First-principles data

PtCo₂ (I4/mmm) was studied in PBEsol+DMFT, where its electronic heat capacity coefficient γ equals 58.92 mJ/(mol K²).